First-principles data

crystal & space group & case & theory & remark & result & experiment \\
\hline
reedmergnerite (NaSi$_3$BO$_8$) & - & - & revTPSS & - & bulk modulus 66 GPa & bulk modulus = 69 GPa (reedmergnerite, single crystal, high-pressure X-ray diffraction) \\
C$_4$H$_{14}$Cl$_2$NO$_8$Sm & P2$_1$ & - & r²SCAN+rVV10 & - & in-plane electron mass 2.1 m₀; electron density-of-states effective mass 2.5 m₀; effective density of states for electrons at T = 300 K 9.9e+19 cm⁻³; energy separation to the next conduction band 0.21 eV; hole effective mass m$_h$* 9.1 m₀; effective hole mass in the layer plane 6.7 m₀ & - \\
Ba2CaSe3 & P-3m1 & - & r²SCAN+rVV10 & - & electron density-of-states effective mass 1.0 m₀; effective density of states for electrons at T = 300 K 2.6e+19 cm⁻³; energy separation to the next conduction band 1.42 eV; hole effective mass m$_h$* 0.83 m₀; density of states effective mass of holes 0.83 m₀; N$_V$ (300 K) 1.9e+19 cm⁻³ & - \\
C$_{14}$H$_{23}$NOSi & P-1 & - & r²SCAN+rVV10 & - & electric field gradient V$_{zz}$ at O 17.0 ×10²¹ V/m²; η of the EFG at O 0.37; magnitude of C$_Q$(O) 10.5 MHz; O NQR frequency ν$_{NQR}$ (highest line) 3.07 MHz & - \\
NaHSe & P21/m & - & RPA@r²SCAN & doubtful: it includes the strain energy of another functional's geometry & formation enthalpy -0.73 eV/atom & NaHSe (II, R-3m): formation enthalpy = -27.8 kcal/mol, or -0.402 eV/atom \\
BaNi3Si2 & P63/mmc & - & r2SCAN & - & theoretical energy band gap 0.00 eV & - \\
VFe$_6$Co & P4/mmm & - & r2SCAN & - & magnitude of C$_Q$(Co) 4.31 MHz; Co NQR frequency ν$_{NQR}$ (highest line) 0.924 MHz & - \\
Na3B5O9·H2O & Pca21 & - & r2SCAN & - & formation enthalpy -2.31 eV/atom & - \\
Sc$_3$Fe$_2$Ge$_3$ & Cmcm & - & r2SCAN & With all its spins parallel, the crystal lies 26 meV per spin above this order in r2SCAN, which is far less than in the model. So its spins don't follow the model, and none of these values can be relied on & T$_{CW}$ -179 K; maximum spin-wave velocity 58 km/s & - \\
KBaAs & F-43m & same cell size and shape as KBaSb & CAM-B3LYP & - & theoretical minimum direct energy gap 4.010 eV; Voigt–Reuss–Hill shear modulus 8.77 GPa; E$_{Hill}$ 21.10 GPa; second-order elastic constant C$_{11}$ 34.26 GPa; second-order elastic constant C$_{12}$ 0.61 GPa; second-order elastic constant C$_{44}$ 5.49 GPa & - \\
Na$_5$Fe$_2$(CO$_3$)$_2$(PO$_4$)$_2$ & Pm & - & r²SCAN+U & - & net spin moment 0.00 Bohr magnetons per atom & - \\
Y$_3$Cu$_2$Zn & P4/mmm & - & r2SCAN & - & imaginary part of the interband dielectric function at 0.5 eV 63; imaginary part of the interband dielectric function at 0.75 eV 48; imaginary part of the interband dielectric function at 1 eV 33; imaginary part of the interband dielectric function at 1.25 eV 16; imaginary part of the interband dielectric function at 1.5 eV 10; imaginary part of the interband dielectric function at 2 eV 9.9 & - \\
FePtAl2 & Fm-3m & - & r2SCAN & - & largest spin magnetic moment in an atom-centered sphere 1.76 Bohr magnetons & - \\
La$_3$Rh$_2$In$_4$ & P-6 & - & r2SCAN & metallic, and in good metals electrons carry most of the heat & K/G 2.79; P-wave velocity V$_P$ 3.76 km/s; shear-wave speed c$_s$ 1.85 km/s; Debye-averaged speed of sound 2.08 km/s; characteristic Debye temperature Θ 212 K; amorphous limit of the lattice thermal conductivity 0.49 W/(m K) & - \\
NiZnAl$_4$ & I4$_1$/amd & (110) facet, 8.2 Å thin film & PBEsol & - & average DOS within approximately ±0.2 eV of the Fermi level 0.450 states/eV per atom & - \\
hexagonal La (0001)/cubic LaN (100) interface & - & - & r²SCAN+rVV10 & this method failed a lab check: work of separation & interface separation energy 1.45 J m-2 & - \\
CaSe$_2$O$_5$ & Pbca & substitutional chlorine impurity at the oxygen site ($\mathrm{Cl_{O}}$), crystallographic site 8c, frac. coords. [0.1, 0.52, 0.18] & r²SCAN with HSE06 band edges & - & emission bandwidth at 300 K for electron capture by a center of charge +1 0.73 eV & - \\
Aurivillius-phase SrBi2Ta2O9 & Cmc21 & - & r2SCAN & - & rate of change of the top mode's frequency with pressure 7.8 cm-1/GPa; −d ln ω$_{max}$/d ln V 0.70; bulk modulus (K) 83 GPa & - \\
film of B3 BeTe (110) on tetragonal AgInS$_2$ (110), fit 2 & - & - & r²SCAN+rVV10 with dielectric-dependent hybrid r²SCAN band edges & this method missed its lab check & valence band offset ΔE$_v$ (positive if lower in AgInS$_2$) 0.33 eV; conduction band offset ΔE$_c$ (positive if lower in AgInS$_2$) 1.30 eV & - \\
BaAg$_4$Te$_3$ & P4/mmm & - & r²SCAN+rVV10 & - & net spin moment 0.00 Bohr magnetons per atom & - \\
MoSi$_5$Ge$_6$ & P3m1 & - & GFN1-xTB (tight binding) & - & second-order elastic constant C$_{33}$ 140.9 GPa; second-order elastic constant C$_{44}$ 18.56 GPa; ν$_{VRH}$ 0.346; speed of sound (longitudinal, polycrystalline) 5.258 km/s; aggregate shear-wave velocity V$_S$ 2.554 km/s; Debye temperature Θ$_D$ from the average sound velocity 299.2 K & - \\
BaAgAl & C2/m & - & r2SCAN & - & shortest Ag–Al bond length 2.65 angstrom; shortest Ba–Ag bond length 3.38 angstrom & - \\
ScNi$_2$Cu & P4/mmm & - & r2SCAN & - & electric field gradient V$_{zz}$ at Sc 0.03 ×10²¹ V/m²; electric field gradient V$_{zz}$ at Ni -3.83 ×10²¹ V/m²; η of the EFG at Ni 0.06; magnitude of C$_Q$(Ni) 15.0 MHz; Ni NQR frequency ν$_{NQR}$ (highest line) 7.50 MHz; electric field gradient V$_{zz}$ at Cu -2.28 ×10²¹ V/m² & - \\
Hf$_3$TiPd$_2$ & P4mm & - & PBEsol & - & average DOS within approximately ±0.2 eV of the Fermi level 0.656 states/eV per atom; Voigt–Reuss–Hill shear modulus 62.58 GPa; E$_{Hill}$ 164.8 GPa; second-order elastic constant C$_{11}$ 237.1 GPa; second-order elastic constant C$_{12}$ 97.16 GPa; second-order elastic constant C$_{13}$ 126.0 GPa & - \\